compound, space group, system, theory, remark, highest Γ-point phonon frequency [1/cm]
ruthenium monoboride (RuB), #194, -, PET-OMat-S (machine-learned potential), without LO-TO splitting, 536
ScRhSe, F-43m, -, optB88-vdW, without LO-TO splitting, 216
In₂Ga₂NSb₃, #156, under +3.6% shear between [11-20] and [0001], DFT (PBEsol), without LO-TO splitting, 499
BiCuTeO₆, #7, -, DFT (r2SCAN), has imaginary modes; without LO-TO splitting, 679